Computed values

ScCoRhSn intermetallic [Pmmm, no. 47]
functional: LDA
remark: another spin order may be lower
total magnetic moment per formula unit: 0.60 Bohr magnetons

RbTlCrF6 [Imma]
functional: r²SCAN
remark: another spin order may be lower
magnetic moment per formula unit: 2.75 μB

InP3O9 [Cc]
functional: r²SCAN+rVV10
magnetic moment per formula unit: 0.00 μB

lead mercury cadmium fluoride (Pb<sub>2</sub>Hg<sub>4</sub>CdF<sub>10</sub>) [P4/mmm, no. 123]
functional: r²SCAN
magnetic moment: 0.00 μB/formula unit

Li4CuMnO4 [P2/m]
functional: GGA-PBE
remark: another spin order may be lower
total magnetic moment: 4.0 μB per formula unit

SbF<sub>3</sub> [Aea2, no. 41]
functional: r²SCAN
net moment per formula unit: 0.00 μB

CaCoSc2SbI4 [R3m]
functional: r²SCANh
net moment: 0.00 μB/formula unit

Cu<sub>2</sub>MgGeTe<sub>4</sub> [I-42m, no. 121]
functional: r²SCAN
total magnetic moment per formula unit: 0.00 μB

KIrIn<sub>2</sub> intermetallic [Cmcm, no. 63]
functional: r²SCAN
magnetic moment per formula unit: 0.00 μB

CaReBr<sub>5</sub>Cl [P1, no. 1]
functional: rVV10
remark: not the ground state
magnetic moment per formula unit: 3.00 μB

iron silicide (FeSi) [P6/mmm, no. 191]
functional: GGA-PBEsol
remark: other calculations of this phase find no net moment
total spin moment per formula unit: 1.08 μB

TlH<sub>2</sub>SCl [Pmma, no. 51]
functional: r²SCAN+rVV10
total spin moment: 0.00 μB/formula unit

cesium aluminum antimonide (Cs<sub>3</sub>AlSb<sub>2</sub>) [P2<sub>1</sub>/c, no. 14]
functional: r²SCAN+rVV10
net moment: 0.00 μB/formula unit

strontium vanadium oxide (SrV<sub>7</sub>O<sub>12</sub>) [C2/m, no. 12]
functional: r²SCAN+U
net magnetic moment: 13.0 μB per formula unit

Co<sub>6</sub>Ir intermetallic [R-3, no. 148]
functional: r²SCAN
magnetic moment: 12.26 μB/formula unit

FeRh<sub>3</sub>PdAl<sub>5</sub> intermetallic [P4mm, no. 99]
functional: r²SCAN
net magnetisation: 0.00 μB per formula unit